crystal & space group & theory & result \\
\hline
RuMn & No. 51 & HSE06 & cell volume (Z = 2) 46.99 Å³ \\
Al₃Zr₂ & No. 43 & r2SCAN & cell volume (Z = 8) 744.4 Å³ \\
FeCrV₄ & No. 123 & PET-OMAD-S (machine-learned potential) & cell volume 72.05 Å³; number of formula units Z 1 \\
Zn₂K & No. 227 & PBE & cell volume 600.2 Å³; number of atoms in the cell 24; volume per atom 25.01 Å³ \\
NbZrLaO₆ & No. 163 & HSE06 & cell volume 257.7 Å³; number of formula units Z 2 \\
TiAgScSe₄ & No. 74 & PET-OMat-S (machine-learned potential) & cell volume (28 atoms) 677.7 Å³ \\
Ruddlesden-Popper TiEu₂O₄ & - & LDA & cell volume (Z = 2) 176.1 Å³ \\
CsCl-type MnV & - & PET-MAD-S 1.6 (machine-learned potential) & cell volume (Z = 1) 23.40 Å³ \\